Computed values

r2SCAN + SOC gives electrons in monoclinic K2(HCO3)F·H2O [No. 11] a maximum power factor divided by relaxation time at room temperature of 3.3 ×10¹⁰ W/(m K² s), a maximum power factor divided by relaxation time at 600 K of 9.1 ×10¹⁰ W/(m K² s) and a maximum power factor divided by relaxation time at 900 K of 17 ×10¹⁰ W/(m K² s).